{"compound": "hexagonal IrAl3", "space_group": "P6_3/mmc", "method": "r2SCAN with the coupling to phonons", "electronic heat capacity coefficient γ_el (r2SCAN functional) [mJ/(mol K²)]": 3.48}
{"compound": "orthorhombic WMo5", "space_group": "Cmmm", "method": "r2SCAN with the coupling to phonons", "electronic heat capacity coefficient γ_el (r2SCAN functional) [mJ/(mol K²)]": 10.13}